r²SCAN+rVV10 run on Cs3NpO2Cl4 in C2/c, (001) surface, ending in half a plane of Cs over CsOCl, from the bulk band edges finished: surface ionization energy = 3.93 eV
r2SCAN meta-GGA run on stannite-type Cu2CdSnTe4, (001) face finished: surface ionization energy = 4.84 eV
HSE06 hybrid DFT run on ordered CuIn0.75Al0.25Se2 in P1, (001) face, Se-terminated, with In and Se beneath, from the bulk band edges finished: surface ionization energy = 5.78 eV
HSE06 hybrid DFT run on DyNiBi in F-43m, (110) face, DyNiBi-terminated, with DyNiBi beneath, from the bulk band edges (remark: 4f levels left out) finished: surface ionization energy = 3.60 eV
HSE06 hybrid DFT run on Ba2LaTaO6 in P21/c, (001) surface, ending in 2 O over LaTa, from the bulk band edges finished: surface ionization energy = 5.90 eV
r²SCAN+rVV10 run on ordered MgSnAs0.5P1.5 in C2, (100) face, terminated by a half-occupied layer of AsP, with MgSn beneath, from the bulk band edges finished: surface ionization energy = 5.57 eV
HSE06 hybrid DFT run on CaGe2O5 in P-1, (010) face, O-terminated, with CaGeO beneath, from the bulk band edges finished: surface ionization energy = 7.84 eV
HSE06 hybrid DFT run on MnPtS4 in C2/m, (100) face, terminated by 2 S, with MnPt beneath, from the bulk band edges finished: surface ionization energy = 6.19 eV
r2SCAN meta-GGA run on Pb4Sn2Sb2O13 in C2221, (100) surface finished: surface ionization energy = 5.81 eV
r2SCAN meta-GGA run on CdSbS2Br in C2/m, (100) surface, ending in Sb over S, from the bulk band edges finished: surface ionization energy = 5.60 eV
r2SCAN meta-GGA run on BeAg2SnSe4 in I-4, (100) surface, 5.9 Å film finished: surface ionization energy = 5.50 eV
r2SCAN meta-GGA run on HgCd2Te3 in Cmc21, (110) face finished: surface ionization energy = 5.47 eV